Calculated properties

We ran MACE-MPA-0 (machine-learned potential) on PbNiO3 (Pm-3m, #221) and found that its cell volume is 59.25 Å³ and its number of atoms in the cell is 5.